DFT results

- LaPb2Pt2 [P4/nmm, #129]: r2SCAN meta-GGA unit cell volume 246.0 Å³, number of atoms in the cell 10
- AlBa2Si [R3m, #160]: DFT (PBEsol) unit cell volume (hexagonal axes, 12 atoms) 431.1 Å³
- AgBa8P5 [P222_1, #17]: r2SCAN+rVV10 unit cell volume 936.3 Å³, number of formula units Z 2, volume per atom 33.44 Å³
- MgO5V2 [Cmcm, #63]: r2SCAN meta-GGA unit cell volume (32 atoms) 403.2 Å³, volume per atom 12.60 Å³
- C3H9IN6O [P-1]: r2SCAN+rVV10 unit cell volume (Z = 2) 417.2 Å³
- Cl6Cs2LiV [P-3m1, #164]: r2SCAN+U+rVV10 unit cell volume 264.2 Å³, number of formula units Z 1
- C8H7BrO2 [P-1, #2]: rVV10 (remark: doubtful: the cell isn't fully relaxed) unit cell volume 374.2 Å³, number of atoms in the cell 36, volume per atom 10.40 Å³
- Li3S2SbSe2 [Fmm2, #42]: vdW-DF3-opt2 unit cell volume 741.5 Å³, number of formula units Z 4
- CuKS [P-6m2, #187]: DFT-LDA unit cell volume (3 atoms) 60.06 Å³
- SnO2 (tin dioxide) [P3_121, #152]: DFT (PBEsol) unit cell volume (Z = 3) 148.0 Å³
- Ho3Mg3PdIn2 [P-62m]: r2SCAN meta-GGA unit cell volume 213.8 Å³, number of formula units Z 1, volume per atom 23.76 Å³
- Mg2PCl [P-6m2]: PBE+D4 unit cell volume (4 atoms) 92.59 Å³
- monoclinic KDP [P2_1, #4]: r2SCAN meta-GGA unit cell volume (Z = 8) 776.3 Å³
- Ga2Ni3Y [P6/mmm, #191]: DFT (PBE) unit cell volume 272.3 Å³, number of atoms in the cell 18
- NaGe3SbTe5 [R3m]: r2SCAN+rVV10 unit cell volume (hexagonal axes, Z = 3) 853.5 Å³, volume per atom 28.45 Å³
- CrRh4 [I4/mmm, #139]: r2SCAN meta-GGA unit cell volume 136.0 Å³, number of atoms in the cell 10, volume per atom 13.60 Å³